Calculated properties

When rhombohedral Y₄Mg₃In (space group R3̄m) is calculated with r2SCAN meta-GGA, the resistivity at 300 K with current parallel to a is 48 μΩ·cm and the ρ (I ∥ c) at 300 K is 48 μΩ·cm.
We ran PBEsol with spin–orbit coupling on orthorhombic LaPt (space group Cmcm) and found that its resistivity at 300 K with current parallel to a is 19 μΩ·cm, its 300 K resistivity in the b direction is 28 μΩ·cm and its ρ (I ∥ c) at 300 K is 14 μΩ·cm.